Computed values

## molybdenum dinitride (MoN2) (space group P-6m2), silicon in an interstitial position
r2SCAN results
ΔV_rel(Si_i): 15.7 Å3
Δμ_tot of the cell upon incorporation of a single Si atom: 0.00 Bohr magnetons